HSE06 run on cubic BaAgZn2 (Fm-3m) (remark: doubtful: it includes the strain energy of another functional's geometry) finished: E_form = 0.0 eV/atom
r2SCAN run on Cu0.75Ag2.25AsS4 (Pmn2_1), randomly mixed alloy finished: E_form = -0.2 eV/atom
r2SCAN+U run on monoclinic Sr2LaNpO6 (P2_1/c) finished: E_form = -3.4 eV/atom
r2SCAN run on KLiS2O7 (P-1) finished: E_form = -1.8 eV/atom
r2SCAN run on CuAg5 (C2/m) finished: E_form = 0.1 eV/atom
PBEsol run on triclinic KB3S5 (P1) finished: E_form = -0.7 eV/atom
r2SCAN+rVV10 run on rhombohedral MgIn6Cl8 (R-3) finished: E_form = -1.2 eV/atom
RPA@r2SCAN run on cubic CuIn2 (Fm-3m) finished: E_form = 0.0 eV/atom